DFT results

crystal	symmetry	case	method	result
D022 TiAl3	I4/mmm	at 600 K	r2SCAN	frequency below which heat is carried (50%) 205 cm-1; frequency below which heat is carried (90%) 293 cm-1
Ta2Co2InSb	I-42d	-	r2SCAN	mean Bader basin volume (Ta) 16.0 Å³; mean Bader basin volume (Co) 15.2 Å³; mean Bader basin volume (In) 19.3 Å³; mean Bader basin volume (Sb) 21.8 Å³